Compound & Space group & Method & Result \\
\hline
AlCaN3Si & Cc & PBE0 & enthalpy of formation -1.4 eV/atom \\
Bi2AlCrO6 & R3 & r2SCAN+U & 3d orbital population per Cr atom (occupied states) 4.1; DOS-weighted average of E − E_VBM over occupied Cr 3d states -2.30 eV; 2p orbital population per O atom (occupied states) 5.1; DOS-weighted average of E − E_VBM over occupied O 2p states -3.29 eV \\
Ca3MgS4 & Cmmm & PBE0 & computed Eg 4.3 eV \\
In3S6Y & P21/m & DFT-r2SCAN & rms atomic displacement of yttrium per Cartesian direction at 0 K 0.040 angstrom; rms atomic displacement of indium per Cartesian direction at 0 K 0.042 angstrom; rms atomic displacement of sulfur per Cartesian direction at 0 K 0.052 angstrom \\